r2SCAN predicts that fergusonite yttrium niobate (No. 15) has an Y RMS displacement per axis at 0 K of 0.035 angstrom, a Nb RMS displacement per axis at 0 K of 0.033 angstrom and an O RMS displacement per axis at 0 K of 0.056 angstrom.

HSE06 with spin–orbit coupling gives holes in BaCdGe (P63/mmc) a Seebeck coefficient (1e+18 cm⁻³ doping, 600 K) of 1 μV K⁻¹, a Seebeck coefficient (1e+19 cm⁻³ doping, 600 K) of 6 μV K⁻¹ and a Seebeck coefficient (1e+20 cm⁻³ doping, 600 K) of 47 μV K⁻¹.

r²SCAN+rVV10 shifted to the HSE06 gap gives CsNpBr₄ (No. 63) a n(0) of 1.75, an optical permittivity ε_opt of 3.07, a refractive index at 589 nm of 1.78, a birefringence Δn at long wavelengths of 0.026, a Δn at 589 nm of 0.032 and a νd of 32.

r²SCAN+U+rVV10 gives MnCrSnCl₆ (No. 9) a net magnetic moment μ of 0.00 Bohr magnetons per atom.

r²SCAN+rVV10 with HSE06 band edges gives the N_Te defect in ZnIn₂Te₃Se (No. 1) (under growth conditions most conducive to the defect, on the 1a site at (0.39, 0.36, 0.73)) (remark: further charges may be stable) a defect formation energy with EF halfway between the VBM and CBM of 2.80 eV.

r2SCAN gives Tl₂UF₈ (No. 139) a formation enthalpy of -2.97 eV atom⁻¹.

r²SCAN+rVV10 gives SnGeSe₂ (No. 11) a DOS at EF with SOC of 0.002 per eV per atom.

r2SCAN predicts that La₂PdSi₂ (No. 12) has a density of states at the Fermi level of 0.43 per eV per atom.

r2SCAN predicts that HfZrNiP (P21/m) has a n(P 3p) per atom summed over filled states of 3.8 and a P 3p-band center vs. EF (occupied states) of -4.49 eV.

r²SCAN+rVV10 gives rhenium trichloride (No. 166) a B/G of 1.82, a compressional wave velocity of 2.37 km s⁻¹, a shear sound velocity of 1.34 km s⁻¹, a mean acoustic wave velocity of 1.49 km s⁻¹, a θD of 151 K and a glass limit of κ_lat of 0.32 W/(m K).

r2SCAN predicts that GaAl3N4 (Pmn21) has an energy offset between the first and second valence bands of 0.03 eV.

r2SCAN predicts that the (20-1) surface of Ba3Ag3Zn (C2/m) has a work function of 2.14 eV.

r2SCAN predicts that Cs₂SF₄Cl₂ (No. 87) has a computed band gap of 2.35 eV.

PBEsol gives K₃Na₂AuO₂Te (No. 115) a cell volume per atom of 26.3 Å^3/atom.

HSE06 predicts that N on O's site in Ca(OH)Cl (P63mc) has a (-/0) acceptor level above the valence band of 3.58 eV and a (-/0) acceptor level below the conduction band of 3.31 eV.

r²SCAN+U predicts that Ni3O4 (Fd-3m) has a cell volume per atom of 9.8 Å^3/atom.

r2SCAN gives a (101) slab of Cu₂VO₄ (No. 141) a work function of 5.23 eV.

PBEsol gives SrAgGe₃ (No. 107) (remark: without LO-TO splitting) a highest-frequency Γ mode without LO–TO splitting of 209 cm-1.

r2SCAN gives ZrRh₂ (No. 62) a density of states at the Fermi level of 0.53 per eV per atom.

PET-OMAD-S (machine-learned potential) predicts that BaMg₂S₃ (No. 71) has a min. optical phonon freq. at Γ (imag. as negative) of 70.37 cm-1.

r2SCAN gives Rb₄Au₃Cd (No. 25) a density of states at the Fermi level of 0.30 per eV per atom.

a dielectric-dependent hybrid with spin–orbit coupling predicts that BaTiO₃/K₀.₅Ag₀.₅SbO₃ on SrTiO₃(001) (remark: this method failed a lab check: barrier for electrons) has a conduction band step from BaTiO₃ to K₀.₅Ag₀.₅SbO₃ of -1.934 eV.

PET-OMat-S (machine-learned potential) gives MnCo₂Al₃ (No. 123) a formation enthalpy of -0.50 eV atom⁻¹.

r2SCAN gives K4OsO4 (C2/m) an effective mass of holes at an angle of 23° to [101] of 31 mₑ, a hole effective mass along the b axis of 34 mₑ and a [10−1] hole mass of 44 mₑ.

HSE06 predicts that Tl₃La₃NpS₈ (No. 166) has a computed Eg (direct) of 2.17 eV.

r²SCAN+rVV10 predicts that C₃₀H₂₂Cl₂CuN₂O₁₂ (No. 2) has a net magnetic moment μ of 0.01 Bohr magnetons per atom.

HSE06 gives a (110) slab of Mg₄ZrZn₅ (No. 123) (slab thickness = 6.8 Å) (remark: doubtful) a DOS near EF (about ±0.2 eV) of 0.417 states/eV per atom.

r2SCAN gives a (210) slab of TiMnFeAl (No. 216) a surface energy of 2.11 J/m2.

r2SCAN predicts that Ca₂HfPt₄Ge₃ (No. 115) has a minimum Pt–Ge interatomic distance of 2.45 angstrom, a minimum Hf–Pt interatomic distance of 2.66 angstrom and a minimum Ca–Ge interatomic distance of 3.13 angstrom.

HSE06 gives a (110) slab of ScMoO₄F (No. 12) (slab thickness = 10.5 Å) a computed direct band gap of 5.279 eV.

r2SCAN gives MgAg₆Ga₈ (No. 148) a product of resistivity and electron mean free path along the least favourable axis of 20.8 ×10⁻¹⁶ Ω m².

r2SCAN predicts that WAlSi (P3212) has a bulk modulus B of 206 GPa.